Q: What does DFT (r2SCAN) give for LaSc2Se4 [Cmcm, no. 63]?
A: The atomic volume is 24.3 A^3/atom.